Computed values

We ran r2SCAN+rVV10 on monoclinic CaK2PaSe4 (P2/m) and found that its band centre from the valence band top (filled shells, Se 4p) is -2.80 eV.
When CsRb$_{2}$Sn$_{2}$F$_{7}$ (C2/m) is calculated with r2SCAN meta-GGA, the nearest neighbours (Sn–F) is 2.06 Å, the nearest neighbours (Rb–F) is 2.68 Å and the nearest neighbours (Cs–F) is 3.23 Å.